Simulation summary

Q: What does PET-MAD-S 1.6 (machine-learned potential) give for Cs2ThBr2I4 in C2/m?
A: The unit cell volume (Z = 2) is 826.5 Å³.

Q: What does r2SCAN+rVV10 give for KNaBiS2 in Pc?
A: The unit cell volume is 576.2 Å³ and the number of formula units Z is 4.

Q: What does r2SCAN+rVV10 give for perovskite calcium titanium trioxide in Pnma?
A: The unit cell volume is 221.2 Å³ and the number of formula units Z is 4.

Q: What does HISS give for the Co-Pt compound CoPt7 in Fm-3m?
A: The unit cell volume is 475.0 Å³ and the number of atoms in the cell is 32.

Task: estimate the revPBE result for hexagonal tungstia in P6/mmm.
Answer: unit cell volume 186.4 Å³ and number of atoms in the cell 12

Q: What does DFT-LDA give for cadmium gallium sulfide in Fd-3m?
A: The unit cell volume (Z = 8) is 1094 Å³.

Task: estimate the r2SCAN+U result for lithium nickel dioxide in Pna21.
Answer: unit cell volume 169.4 Å³ and number of formula units Z 4

Task: estimate the r2SCAN+SOC result for La2PtSi2Ge in Pmm2.
Answer: unit cell volume 134.6 Å³ and number of formula units Z 1